Calculated properties

* CuHfPtRu [Pmmm, No. 47]: r²SCAN E_hull 75 meV/atom, E_coh per atom 6.16 eV per atom, DOS at EF 0.76 per eV per atom, band-structure Sommerfeld coefficient γ_band 7.12 mJ/(mol K²), calculated density 14.93 g cm⁻³, formation energy per atom including spin-orbit coupling -0.599 eV per atom
* Cu₂Na₃S₆U [C2/m, No. 12]: r²SCAN E_hull 114 meV/atom, E_coh per atom 3.90 eV per atom, DOS at EF 0.29 per eV per atom, band-structure Sommerfeld coefficient γ_band 8.3 mJ/(mol K²), calculated density 4.30 g cm⁻³, formation energy per atom including spin-orbit coupling -1.062 eV per atom